Calculated properties

1. NiCoSe4 [No. 14]: r²SCAN K0 84 GPa
2. Ta4VB6 [No. 65]: r²SCAN stiffness matrix element C11 609 GPa, stiffness matrix element C12 132 GPa, stiffness matrix element C13 172 GPa, stiffness matrix element C22 604 GPa, stiffness matrix element C23 171 GPa, stiffness matrix element C33 513 GPa
3. Sc8Sb3PTe4 [No. 166]: r²SCAN electric field gradient Vzz at Sb -0.44 ×10²¹ V/m², asymmetry parameter of the electric field gradient at Sb 0.26, magnitude of the Sb quadrupole coupling constant 5.78 MHz, max. NQR freq. (Sb) 1.71 MHz, electric field gradient Vzz at P 0.31 ×10²¹ V/m², asymmetry parameter of the electric field gradient at P 0.00
4. MgIn2SnAs4 [No. 121], +1.5% biaxial strain in the (001) plane: PBEsol energy difference ΔE with respect to the unstrained lattice 2.492 meV per atom, ⟨σ∥⟩ (tension positive) 0.928 GPa
5. C11H7AuIN [No. 2]: HSE03 calculated band gap Eg 3.2 eV
6. NaCdAlF6 [Pnma]: r2SCAN shifted to the HSE06 gap refractive index extrapolated to infinite wavelength 1.42, ε∞ 2.01, RI at 589 nm 1.43, long-wavelength birefringence 0.006, birefringence at a wavelength of 589 nm 0.007, Abbe no. 96
7. MgRh/β-Ga2O3(001) metal-semiconductor junction: r2SCAN with HSE06 band edges (remark: this method failed its lab check) n-type barrier height -0.16 eV, p-type barrier height 4.34 eV
8. Ba2CrTe3 [No. 62]: r2SCAN+rVV10 formation energy -1.5 eV atom⁻¹
9. HgV2Te4 [C2/m]: r2SCAN+rVV10 magnetization M 0.0 μB/atom
10. HfPtAu [No. 129]: r²SCAN mean atomic volume 18 Å³/atom
11. RbPuTe2 [No. 166]: HSE06 calculated direct gap Eg^dir 1.98 eV
12. Au2RuMoO6 [Pc]: r²SCAN largest local moment 0.81 μB, net magnetization 0.00 T, energy of the lowest non-ferromagnetic order relative to the ferromagnetic state -10 meV per magnetic atom
13. Cs3H2F [Cmcm]: PBEsol+D3 formation energy -1.1 eV atom⁻¹
14. AgAuBr2 [No. 12]: r2SCAN+rVV10 average electron effective mass 0.48 m0
15. MnW3(PO4)6 [No. 146]: r2SCAN+U shifted to the HSE06 gap calculated optical absorption onset relative to Eg 0.08 eV, E_onset (direct absorption, α = 10/μm) 1.41 eV, 589 nm absorption coefficient due to k-conserving transitions 9.3 per μm, limiting efficiency of a 0.5-micrometre-thick solar cell based on the direct absorption spectrum 29.5 %
16. C14H14Br4O5 [No. 2]: r2SCAN+rVV10 mean Bader basin volume V_Bader of C 9.1 Å³, mean Bader basin volume V_Bader of H 4.5 Å³, mean Bader basin volume V_Bader of O 16.3 Å³, mean Bader basin volume V_Bader of Br 35.3 Å³
17. YSbS3 [No. 11], at 300 K: r2SCAN+rVV10 wavenumber below which modes carry 50% of the heat in a polycrystal with 100 nm grains 66 cm-1, wavenumber below which modes carry 90% of the heat in a polycrystal with 100 nm grains 181 cm-1
18. Ag2MgGeO4 [I-4], Nd on Ag's site, site 2c at 0 0.5 0.25: HSE06 (remark: further charges may be stable; 4f levels left out) (+2/+1) defect level above the top of the valence band 1.79 eV, (+2/+1) defect level below the bottom of the conduction band 0.19 eV, (+1/0) defect level above the top of the valence band 1.93 eV, (+1/0) defect level below the bottom of the conduction band 0.05 eV
19. amorphous Ge13Se57S30: r2SCAN+rVV10 (remark: a learned potential made the glass) ρ 3.58 g/cm3
20. HgNi2F6 [No. 162]: r2SCAN+U energy above the hull (EAH) 22 meV per atom, mass density 6.17 g/cm3, ΔEf with SOC -2.051 eV atom⁻¹
21. FeCo9Zn2 [P4/mmm]: r²SCAN magnetization M 1.5 μB/atom
22. D0c Pt3Al, neutral aluminum vacancy, Al-rich: r²SCAN E_form 3.8 eV
23. LiV4Co2B12 [No. 71]: r²SCAN mean atomic volume 8 Å³/atom
24. Zn2Mn3O8 [C2/m], at 600 K: r2SCAN+U lattice thermal conductivity (κl) along [100] 4.7 W/m·K, LTC along the b-axis 6.1 W/m·K, lattice thermal conductivity along the c axis 7.8 W/m·K
25. SrAl2Te4 [No. 125]: r2SCAN+rVV10 lattice vibrational free energy at 50 K 26 meV per atom, lattice vibrational free energy at 100 K 20 meV per atom, lattice vibrational free energy at 200 K -5 meV per atom, lattice vibrational free energy at 298 K -42 meV per atom, lattice vibrational free energy at 600 K -196 meV per atom, lattice vibrational free energy at 1000 K -460 meV per atom
26. ordered TiIn0.2Ga0.8 [No. 123]: r²SCAN number of 4s electrons per gallium atom in filled states 1.1, occupied Ga 4s band centre relative to EF -6.99 eV, number of 4p electrons per gallium atom in filled states 2.4, occupied Ga 4p band centre relative to EF -3.22 eV
27. NaNpVCl6 [No. 163]: r2SCAN+U+rVV10 calculated band gap Eg 1.9 eV
28. TiSi5C6 [No. 156]: PBEsol single-crystal elastic constant C33 454.2 GPa, single-crystal elastic constant C44 54.68 GPa, VRH Poisson's ratio 0.280, polycrystalline P-wave velocity 10.28 km/s, isotropic aggregate VS 5.680 km/s, Debye temperature derived from elastic moduli 853.3 K
29. Sn(O0.631S0.369)2 [No. 136], statistically disordered mixed crystal: r²SCAN (remark: The cell didn't keep the structure that is given, since its atoms moved up to 1.6 Å from their sites, so its values are those of a distorted form) ΔH_mix 197.8 meV per atom, Ω (regular solution model) 1.274 eV per shared site, mass density 5.43 g/cm3, (V − V_Vegard)/V_Vegard 5.5 %
30. VPd2Cu [No. 123]: vdW-DF3-opt1 minimum optical phonon frequency ω_min at the Γ point (imaginary modes negative) 107.1 cm-1
31. Ba2SiTe2Se2 [No. 11]: r2SCAN+rVV10 average electron effective mass 0.74 m0
32. Na2Cr2TaSe6 [No. 12]: r²SCAN b-axis hole effective mass 1.2 m0, hole effective mass at 3° from the normal to the bc plane 1.9 m0, hole eff. mass (3° from c) 5.0 m0